crystal  symmetry  method  result
Mg₂LaBiO₆  #148  AM05  unit cell volume (hexagonal axes) 429.3 Å³; number of formula units Z 3; volume per atom 14.31 Å³
CaAg₂Ga₄  #12  r2SCAN meta-GGA  cell volume V (14 atoms) 268.1 Å³